DFT results

* ZnMoO4 (P2/c): r²SCAN+rVV10 volume of the conventional unit cell 129.2 Å³, number of formula units Z 2
* Ge: WC cell volume (8 atoms) 184.0 Å³, volume per atom 23.00 Å³
* GeSb (Fm3̄m, no. 225): r2SCAN meta-GGA volume of the unit cell 192.0 Å³, number of formula units Z 4, volume per atom 23.99 Å³
* Os₄GeSi₃ (R3̄m, no. 166): r2SCAN meta-GGA unit cell volume (hexagonal axes, 24 atoms) 311.3 Å³, volume per atom 12.97 Å³
* RuO2 (P42/mnm): DFT-LDA volume of the conventional unit cell (6 atoms) 60.51 Å³, volume per atom 10.08 Å³
* La₃Ag (P4/mmm, no. 123): r2SCAN meta-GGA conventional cell volume (4 atoms) 129.0 Å³
* Ba₃Fe₂Sc₂Ge₂O₅ (I4/mmm, no. 139): r2SCAN meta-GGA unit-cell volume (Z = 2) 498.1 Å³
* Cu3Pt (Fm-3m): r2SCAN meta-GGA volume of the conventional unit cell (16 atoms) 201.1 Å³
* ZrPbPtS₆ (P3m1, no. 156): r²SCAN+rVV10 unit cell volume (Z = 1) 196.5 Å³, volume per atom 21.83 Å³
* Ca₅Pb₄Al (P4/mmm, no. 123): DFT (PBEsol) unit cell volume (Z = 1) 280.4 Å³
* Pd₅AgSi (P4/mmm, no. 123): MS-PBEl cell volume V 106.8 Å³, number of atoms in the cell 7
* V₄Co₃Os (Im3̄m, no. 229): DFT (PBEsol) conventional cell volume (16 atoms) 195.1 Å³
* Bi₂O₂Se (C2/c, no. 15): HSE06 hybrid DFT conventional cell volume (20 atoms) 407.9 Å³, volume per atom 20.40 Å³
* PrVO4 (I41/amd): r²SCAN+rVV10 unit cell volume 352.8 Å³, number of formula units Z 4, volume per atom 14.70 Å³
* skutterudite LaRu₄P₁₂: DFT (PBEsol) volume of the unit cell 517.5 Å³, number of formula units Z 2
* WSi₂ (P4/mmm, no. 123): RPBE volume of the unit cell 49.08 Å³, number of atoms in the cell 3, volume per atom 16.36 Å³
* CdMg₃S₃Se (R3m, no. 160): r2SCAN meta-GGA unit cell volume (hexagonal axes) 581.3 Å³, number of formula units Z 3
* Mg₉In₁₄GeS₃₂ (P1, no. 1): r2SCAN meta-GGA cell volume 1245 Å³, number of atoms in the cell 56
* zircon-type ScVO4 (I41/amd): HSE06 hybrid DFT cell volume (24 atoms) 281.6 Å³
* MnGa2PbO6 (P-6m2): DFT (PBEsol) conventional cell volume 121.3 Å³, number of atoms in the cell 10
* Co₆HfTiNbSi₆ (Fmm2, no. 42): HSE06 hybrid DFT unit cell volume (Z = 4) 754.6 Å³, volume per atom 12.58 Å³
* Al (Fm-3m): SevenNet-0 (machine-learned potential) conventional cell volume 65.83 Å³, number of atoms in the cell 4
* SnGeF₄ (C2, no. 5): rev-vdW-DF2 unit cell volume 203.6 Å³, number of formula units Z 2, volume per atom 16.97 Å³
* zinc-blende InSb (F-43m): DFT (PBEsol) cell volume (Z = 4) 277.6 Å³
* Rb₂Cu₂TiS₄ (P4₂/mcm, no. 132): HSE06 hybrid DFT volume of the unit cell 425.7 Å³, number of formula units Z 2
* MgCrRh₁₄ (P4/mmm, no. 123): r2SCAN meta-GGA unit cell volume (Z = 1) 220.8 Å³
* TaSSe (P6̄m2, no. 187): PBE+D3(BJ) volume of the unit cell 120.8 Å³, number of atoms in the cell 6, volume per atom 20.14 Å³
* Ca₂SnS₃ (P3̄m1, no. 164): DFT (PBEsol) volume of the unit cell (6 atoms) 138.3 Å³
* Ti₄Sn₁₄IrSbO₄₀ (P1̄, no. 2): r²SCANh unit cell volume 694.2 Å³, number of atoms in the cell 60
* ZrOsBe (Pnma, no. 62): DFT (PBEsol) cell volume 171.2 Å³, number of atoms in the cell 12
* NbSe₂Br₂ (P1̄, no. 2): DFT (PBE) unit cell volume 309.6 Å³, number of formula units Z 2, volume per atom 30.96 Å³
* SrBi₂S₄ (R3̄m, no. 166): DFT-LDA conventional cell volume (hexagonal axes) 527.6 Å³, number of atoms in the cell 21